{"compound": "BiIn2Sb3Te9", "space_group": "Cm", "method": "HSE06+D3", "mean interlayer spacing ⟨d⟩ [Å]": 10.24}